First-principles data

compound, symmetry, functional, volume of the unit cell (Z = 4) [Å³]
Li2AuF5, I4/m, r2SCAN, 436.2